Calculated properties

Zr$_4$TiCN$_4$ (I4/m, no. 87)
functional: r²SCAN
cell volume V: 235.6 Å³
number of formula units Z: 2

Pd$_2$I$_3$Br (C222$_1$, no. 20)
functional: r²SCAN
cell volume V (48 atoms): 1573 Å³
volume per atom: 32.77 Å³

FrKBr2 (R-3m)
functional: vdW-DF2
cell volume V (hexagonal axes, 12 atoms): 539.8 Å³
volume per atom: 44.98 Å³

defect chalcopyrite ZnGa2Te4 (I-4)
functional: GGA-PBEsol
cell volume V: 414.2 Å³
number of formula units Z: 2
volume per atom: 29.59 Å³

Nb$_2$Ge (I4/mmm, no. 139)
functional: r²SCAN
cell volume V: 206.9 Å³
number of formula units Z: 4

Ru$_2$Ni$_3$Pt$_5$Pd$_2$ (Imm2, no. 44)
functional: PET-OMat-S (machine-learned potential)
cell volume V (24 atoms): 339.1 Å³

LaIrCu (P$\bar{6}$m2, no. 187)
functional: GGA-PBEsol
cell volume V (Z = 1): 61.14 Å³

In$_2$Ga$_3$AlP$_6$ (Pmm2, no. 25)
functional: GGA-PBEsol
cell volume V: 261.9 Å³
number of atoms in the cell: 12

Y$_3$Te$_2$S$_2$ (C2/m, no. 12)
functional: MACE-MPA-0 (machine-learned potential)
cell volume V (Z = 2): 422.8 Å³

HfZr$_2$C$_2$ (C2/m, no. 12)
functional: vdW-DF3-opt1
cell volume V (10 atoms): 151.7 Å³

KScZr2O2N2 (P63mc)
functional: r²SCAN
cell volume V: 206.6 Å³
number of atoms in the cell: 16

La$_2$InTe (Imma, no. 74)
functional: GGA-PBEsol
cell volume V (32 atoms): 1066 Å³
volume per atom: 33.32 Å³

GeBi$_2$Te$_4$ (R$\bar{3}$m, no. 166)
functional: rVV10
cell volume V (hexagonal axes, Z = 3): 712.4 Å³

Sc$_2$NbO$_5$ (P1, no. 1)
functional: r²SCAN
cell volume V: 756.5 Å³
number of formula units Z: 8

TiTaB4 (P6/mmm)
functional: r²SCAN
cell volume V: 52.80 Å³
number of atoms in the cell: 6
volume per atom: 8.800 Å³

Zn$_2$InAsN$_4$ (Pmn2$_1$, no. 31)
functional: GGA-PBEsol
cell volume V (16 atoms): 197.5 Å³

MgCd$_2$Zn$_5$Te$_8$ (P3m1, no. 156)
functional: GGA-PBEsol
cell volume V: 481.2 Å³
number of formula units Z: 1

Rh$_3$CuAl$_2$ (P3m1, no. 156)
functional: MACE-MPA-0 (machine-learned potential)
cell volume V (6 atoms): 83.44 Å³

Sc$_5$P$_4$Sb (R$\bar{3}$m, no. 166)
functional: r²SCAN
cell volume V (hexagonal axes, 30 atoms): 601.0 Å³

AgCuO$_2$ (C2/m, no. 12)
functional: r²SCAN
cell volume V: 96.08 Å³
number of formula units Z: 2
volume per atom: 12.01 Å³

infinite-layer CaCoO$_2$ (P4/mmm, no. 123)
functional: PW91+U
remark: doubtful
cell volume V (4 atoms): 48.22 Å³

Hf4SnC2Se (P-6m2)
functional: PET-OMat-S (machine-learned potential)
cell volume V (Z = 1): 134.4 Å³

Nb$_5$Pt (P$\bar{1}$, no. 2)
functional: r2SCAN+SOC
cell volume V (Z = 1): 105.0 Å³

Hf$_2$S$_3$Se (Cm, no. 8)
functional: PBE+D3(BJ)
cell volume V (12 atoms): 267.3 Å³

defect chalcopyrite CdIn$_2$Se$_4$ (I$\bar{4}$, no. 82)
functional: GGA-PBE
cell volume V (Z = 2): 419.6 Å³

Mg$_2$HfGa (P4/mmm, no. 123)
functional: HSEsol
cell volume V (4 atoms): 75.00 Å³
volume per atom: 18.75 Å³

Ba$_4$AlAs$_4$ (P4$_2$/nmc, no. 137)
functional: r2SCAN+rVV10
cell volume V (Z = 2): 602.6 Å³
volume per atom: 33.48 Å³

B5N4Sb (I-4)
functional: r²SCAN
cell volume V: 160.2 Å³
number of atoms in the cell: 20

Cu$_3$CdSbS$_5$ (Pm, no. 6)
functional: r2SCAN+rVV10
cell volume V: 398.2 Å³
number of atoms in the cell: 20

Co$_3$Al$_2$ (P4/mmm, no. 123)
functional: GGA-PBEsol
cell volume V: 111.2 Å³
number of formula units Z: 2
volume per atom: 11.12 Å³

NbCuGe (P4/nmm, no. 129)
functional: r²SCAN
cell volume V (6 atoms): 88.32 Å³

ZrSiC$_2$ (P6$_3$mc, no. 186)
functional: SevenNet-0 (machine-learned potential)
cell volume V: 105.3 Å³
number of formula units Z: 2
volume per atom: 13.16 Å³